Simulation summary

Q: What does r2SCAN meta-GGA give for CaLaPd [I4mm, no. 107]?
A: The formation energy relative to the convex hull is 89 meV/atom, the cohesive energy is 3.86 eV/atom, the DOS(E_F) is 0.92 per eV per atom, the bare Sommerfeld coefficient is 6.48 mJ/(mol K²) and the mass per unit volume is 5.30 g/cm^3.

Task: estimate the PBEsol+DMFT result for an isolated sheet of CoPtSe4 [C2/m, no. 12] (1 layer).
Answer: Sommerfeld coefficient 8.070 mJ/(mol K²)

Q: What does r2SCAN meta-GGA give for LaFeSb2 [Pmma, no. 51]?
A: The formation energy relative to the convex hull is 78 meV/atom, the cohesive energy is 4.12 eV/atom, the DOS(E_F) is 0.40 per eV per atom, the bare Sommerfeld coefficient is 3.76 mJ/(mol K²), the mass per unit volume is 7.11 g/cm^3 and the DFT+SOC formation energy is -0.701 eV/atom.

Task: estimate the r2SCAN meta-GGA result for Sc2NbRh5 [Pbam, no. 55].
Answer: formation energy relative to the convex hull 70 meV/atom, cohesive energy 5.97 eV/atom, DOS(E_F) 0.53 per eV per atom, bare Sommerfeld coefficient 10.08 mJ/(mol K²) and mass per unit volume 9.28 g/cm^3